First-principles data

| Compound | Space group | Method | Remark | Result |
|---|---|---|---|---|
| barium triselenide | Cmcm | DFT (PBEsol) | without LO-TO splitting | maximum zone-center phonon frequency (no LO-TO splitting) 269 1/cm |
| Sc<sub>4</sub>BSeS<sub>2</sub> | I-4m2 | r2SCAN meta-GGA | - | ⟨ε<sub>2</sub>^inter⟩ (800–2500 nm) 11 |